Simulation summary

| Formula | Symmetry | Method | Hull distance [meV per atom] | Energy of cohesion [eV/atom] | Density of states at the Fermi level [per eV per atom] | Sommerfeld parameter γ from the bare DOS at E_F [mJ/(mol K²)] | Crystallographic density D_x [g/cm3] | Formation energy with SOC [eV/atom] |
|---|---|---|---|---|---|---|---|---|
| Ta2Cr3Mn | R-3m, no. 166 | r²SCAN | 90 | 4.89 | 0.81 | 11.46 | 11.6 | 0.040 |